| Formula | Space group | Theory | Result |
|---|---|---|---|
| PbSe2 | Pa-3 | DFT-HSE06 | unit cell volume (Z = 4) 379.2 Å³ |
| LiIn | #221 | DFT-PBE | unit cell volume (Z = 1) 39.18 Å³ |